Calculated properties

Within LDA, LaBa2SbS6 (Fm-3m) is found to have a cell volume V (40 atoms) of 1061 Å³.
Within r2SCAN+rVV10, RbKZrO3 (C2/c) is found to have a cell volume V (Z = 4) of 455.3 Å³.
Within PBEsol, MgCu2I4 (Cmmm) is found to have a cell volume V (14 atoms) of 371.5 Å³ and a volume per atom of 26.53 Å³.
LiNaSb4 (C2/m) was studied in HSE06, where its cell volume V (24 atoms) equals 722.9 Å³ and its volume per atom equals 30.12 Å³.
Ba2GaSe4 (P21/c) was studied in BLYP, where its cell volume V (Z = 8) equals 1907 Å³ and its volume per atom equals 34.05 Å³.
Bi4AuAg3Sr4 (P-43m) was studied in r2SCAN, where its cell volume V equals 366.1 Å³ and its number of atoms in the cell equals 12.
Zn2Zr3Y2 (R3m) was studied in HSE06, where its cell volume V (hexagonal axes, Z = 3) equals 483.9 Å³.
SnAuCu (I4/mmm) was studied in PBE, where its cell volume V (Z = 4) equals 225.1 Å³.
Ba2RbCsF6 (P21/m) was studied in r2SCAN, where its cell volume V (20 atoms) equals 430.0 Å³.
Within PET-MAD-S 1.6 (machine-learned potential), Cu5In (R32) is found to have a cell volume V (hexagonal axes) of 234.7 Å³ and a number of formula units Z of 3.
Hf3ScN5 (Cm) was studied in r2SCAN, where its cell volume V equals 230.6 Å³ and its number of formula units Z equals 2.
Within PET-OMat-S (machine-learned potential), Ga2CuMn (P4/mmm) is found to have a cell volume V (4 atoms) of 54.13 Å³.
Within r2SCAN, aluminum orthophosphate (AlPO4) (I-4) is found to have a cell volume V of 184.4 Å³, a number of formula units Z of 2 and a volume per atom of 15.37 Å³.
Al2PBi (P3m1) was studied in PBEsol, where its cell volume V (12 atoms) equals 307.9 Å³.
Within rMS-RPBEl, MgPdPtZr (F-43m) is found to have a cell volume V (Z = 4) of 276.9 Å³ and a volume per atom of 17.31 Å³.
CrPbRb2Cl6 (P-1) was studied in r2SCAN+rVV10, where its cell volume V equals 560.0 Å³ and its number of atoms in the cell equals 20.